r2SCAN+rVV10 gives AgBi₂SnS₅ [#36] an average Bader volume of Ag of 20.3 Å³, an average Bader volume of Bi of 23.4 Å³, an average Bader volume of Sn of 18.1 Å³ and an average Bader volume of S of 25.8 Å³.